* Sr3NiTc2O9 (P-3m1): r2SCAN+U largest sphere-integrated spin magnetic moment 1.71 Bohr magnetons